1. Sr4PtCu3 in Pmm2: r2SCAN meta-GGA wavelength of the reflectance dip 410 nm, R at the reflectance dip 38 %
2. BaPdAuGaSn in P4/nmm: r2SCAN meta-GGA wavelength of the reflectance dip 400 nm, R at the reflectance dip 37 %
3. BaSrCu2Ge2 in P-3m1: r2SCAN meta-GGA wavelength of the reflectance dip 400 nm, R at the reflectance dip 16 %
4. Sr2ScAu3Sn4 in P-4m2: r2SCAN meta-GGA wavelength of the reflectance dip 480 nm, R at the reflectance dip 44 %
5. HfNbBi in C2/m: r2SCAN meta-GGA wavelength of the reflectance dip 400 nm, R at the reflectance dip 48 %